First-principles data

RbEuPS4 [P21/m, #11] was studied in r2SCAN+rVV10, where its S 3p orbital occupancy per atom equals 4.6 and its centre of gravity of the occupied S 3p states with respect to the top of the valence band equals -4.36 eV.
Within r2SCAN+rVV10, La4SiSbSe2 [P2/m, #10] is found to have a La 5d orbital occupancy per atom of 2.0, a centroid of the occupied La 5d PDOS (EF = 0) of -2.66 eV, a La 4f orbital occupancy per atom of 0.2, a centroid of the occupied La 4f PDOS (EF = 0) of -1.97 eV, a Si 3p orbital occupancy per atom of 3.1 and a centroid of the occupied Si 3p PDOS (EF = 0) of -1.26 eV.
K4La3YTe8 [R-3m] was studied in r2SCAN+rVV10, where its Te 5s orbital occupancy per atom equals 1.7, its centre of gravity of the occupied Te 5s states with respect to the top of the valence band equals -9.72 eV, its Te 5p orbital occupancy per atom equals 4.8 and its centre of gravity of the occupied Te 5p states with respect to the top of the valence band equals -1.32 eV.
Within r²SCAN, Y2ScIr2 [C2/m, #12] is found to have an Y 4d orbital occupancy per atom of 2.0, a centroid of the occupied Y 4d PDOS (EF = 0) of -2.46 eV, a Sc 3d orbital occupancy per atom of 1.8, a centroid of the occupied Sc 3d PDOS (EF = 0) of -2.23 eV, an Ir 5d orbital occupancy per atom of 8.1 and a centroid of the occupied Ir 5d PDOS (EF = 0) of -2.73 eV.
Mn3Cr3W2O16 [P1, #1] was studied in r2SCAN+U, where its O 2p orbital occupancy per atom equals 4.9 and its centre of gravity of the occupied O 2p states with respect to the top of the valence band equals -4.19 eV.
Within r²SCAN, Mg5Rh6As [Immm, #71] is found to have a Rh 4d orbital occupancy per atom of 8.7, a centroid of the occupied Rh 4d PDOS (EF = 0) of -2.15 eV, an As 4s orbital occupancy per atom of 1.6, a centroid of the occupied As 4s PDOS (EF = 0) of -12.39 eV, an As 4p orbital occupancy per atom of 3.5 and a centroid of the occupied As 4p PDOS (EF = 0) of -5.06 eV.
YCo2In5 [Immm, #71] was studied in r²SCAN, where its Y 4d orbital occupancy per atom equals 1.9, its centroid of the occupied Y 4d PDOS (EF = 0) equals -2.06 eV, its Co 3d orbital occupancy per atom equals 7.9, its centroid of the occupied Co 3d PDOS (EF = 0) equals -1.90 eV, its In 5s orbital occupancy per atom equals 1.1 and its centroid of the occupied In 5s PDOS (EF = 0) equals -5.95 eV.
Ba5BiI5 [C2/m, #12] was studied in r2SCAN+rVV10, where its Ba 5p orbital occupancy per atom equals 6.0, its centroid of the occupied Ba 5p PDOS (EF = 0) equals -15.23 eV, its Bi 6s orbital occupancy per atom equals 1.8, its centroid of the occupied Bi 6s PDOS (EF = 0) equals -10.67 eV, its Bi 6p orbital occupancy per atom equals 5.0 and its centroid of the occupied Bi 6p PDOS (EF = 0) equals -2.20 eV.
AgNiTiS3 [P21/m, #11] was studied in r²SCAN, where its S 3p orbital occupancy per atom equals 4.7 and its centroid of the occupied S 3p PDOS (EF = 0) equals -3.79 eV.
Mg8InSn4 [Pm-3m, #221] was studied in r²SCAN, where its In 5s orbital occupancy per atom equals 1.7, its centroid of the occupied In 5s PDOS (EF = 0) equals -5.47 eV, its In 5p orbital occupancy per atom equals 2.7, its centroid of the occupied In 5p PDOS (EF = 0) equals -4.09 eV, its Sn 5s orbital occupancy per atom equals 1.7 and its centroid of the occupied Sn 5s PDOS (EF = 0) equals -8.02 eV.
Within r²SCAN, Am2Nb2O7 [Cmc21, #36] is found to have an O 2p orbital occupancy per atom of 4.8 and a centroid of the occupied O 2p PDOS (EF = 0) of -5.54 eV.
BaAuScTe3 [C2/m] was studied in r2SCAN+rVV10, where its Te 5s orbital occupancy per atom equals 1.8, its centre of gravity of the occupied Te 5s states with respect to the top of the valence band equals -11.29 eV, its Te 5p orbital occupancy per atom equals 4.9 and its centre of gravity of the occupied Te 5p states with respect to the top of the valence band equals -2.83 eV.